Calculated properties

sodium silver gold carbide Na3AgAu2C6 (C2/m) by PET-OMat-S (machine-learned potential) -> cell volume V (Z = 2) 455.0 Å³, volume per atom 18.96 Å³
lanthanum zinc silicide La3ZnSi3 (Imm2) by DFT-r2SCAN -> cell volume V (Z = 2) 343.4 Å³
K2CdGeO4 (I-4) by r²SCANh -> unit cell volume (Z = 2) 263.7 Å³
barium copper oxide BaCu2O2 (I41/amd) by DFT-PBE -> unit-cell volume 344.6 Å³, number of formula units Z 4, volume per atom 17.23 Å³
Ni14PtAu intermetallic (Amm2) by DFT-r2SCAN -> volume of the unit cell (Z = 2) 367.0 Å³
Al3Sb2P (Cmc21) by MACE-MPA-0 (machine-learned potential) -> unit cell volume (Z = 4) 630.5 Å³
Ga2NAs (Cm) by DFT-r2SCAN -> unit cell volume (24 atoms) 397.1 Å³
Ta4WNbC6 (P3m1) by DFT-PBE -> unit-cell volume (Z = 1) 133.2 Å³
hafnium tantalum vanadium carbide HfTaV2C4 (Cmmm) by r²SCAN+SOC -> cell volume V (Z = 2) 167.5 Å³
ordered Na0.5Li0.5TeO3 (R3) by DFT-r2SCAN -> unit cell volume (hexagonal axes) 375.9 Å³, number of atoms in the cell 30, volume per atom 12.53 Å³
geikielite (magnesium metatitanate) (R-3) by DFT-PBEsol -> unit cell volume (hexagonal axes) 306.1 Å³, number of atoms in the cell 30, volume per atom 10.20 Å³
Ge3Si (R3m) by DFT (LDA) -> volume of the conventional unit cell (hexagonal axes) 259.2 Å³, number of formula units Z 3
cesium strontium mercury bromide Cs2SrHgBr6 (I4/m) by r²SCAN+rVV10 -> unit cell volume (Z = 2) 738.0 Å³
beryllium zinc telluride BeZn3Te4 (P3m1) by DFT-r2SCAN -> unit cell volume (8 atoms) 216.9 Å³
cobalt niobium silicide Co2NbSi2 (I4/mmm) by SevenNet-l3i5 (machine-learned potential) -> cell volume V 126.7 Å³, number of formula units Z 2
titanium gold nitride Ti2AuN (P63/mmc) by DFT-r2SCAN -> unit cell volume 106.6 Å³, number of atoms in the cell 8, volume per atom 13.33 Å³
Ga5P4As (R3m) by GFN1-xTB (tight binding) -> unit cell volume (hexagonal axes) 683.1 Å³, number of formula units Z 3
ordered Hf0.5Ti0.5SiC2 (P3m1) by r²SCAN+D3(BJ) -> unit-cell volume 97.96 Å³, number of atoms in the cell 8, volume per atom 12.24 Å³
C7H7NO2S (P21/c) by r²SCAN+rVV10 -> unit cell volume 713.5 Å³, number of formula units Z 4
Ag16ScAl7B8O32 (I-4) by DFT-HSE06 -> cell volume V 1414 Å³, number of atoms in the cell 128
VPt4 intermetallic (I4/m) by MEAM (force field) -> conventional cell volume (10 atoms) 146.8 Å³
chalcopyrite silver gallium diselenide (I-42d) by r²SCAN+D3 -> volume of the conventional unit cell 391.2 Å³, number of formula units Z 4
TiC (titanium monocarbide) (I4/mmm) by DFT-HSE06 -> cell volume (Z = 2) 39.90 Å³, volume per atom 9.974 Å³
calcium gallium tantalum oxide Ca2GaTaO6 (I4/m) by DFT (LDA) -> cell volume 225.0 Å³, number of atoms in the cell 20, volume per atom 11.25 Å³
zinc-blende beryllium sulphide (F-43m) by MACE-MPA-0 (machine-learned potential) -> unit-cell volume (Z = 4) 114.8 Å³, volume per atom 14.35 Å³
La7GeP5 (Cmcm) by r²SCAN+rVV10 -> volume of the unit cell (52 atoms) 1505 Å³, volume per atom 28.95 Å³
Au4InBi (R3) by DFT-r2SCAN -> unit cell volume (hexagonal axes, 18 atoms) 374.8 Å³
cesium cobalt phosphide CsCo2P2 (I4/mmm) by PET-OMat-S (machine-learned potential) -> unit cell volume (Z = 2) 201.8 Å³
magnesium copper silver antimonide Mg2CuAgSb2 (P-4m2) by DFT (LDA) -> unit-cell volume 121.7 Å³, number of atoms in the cell 6
Ge2N2O (Cmc21) by DFT-PBEsol -> conventional cell volume (Z = 4) 277.0 Å³
CsAgCl2 (P4/nmm) by PET-OMAD-S (machine-learned potential) -> conventional cell volume 239.5 Å³, number of formula units Z 2, volume per atom 29.93 Å³
Cs3GdP2S8 (P21) by r²SCAN+rVV10 -> cell volume 788.8 Å³, number of formula units Z 2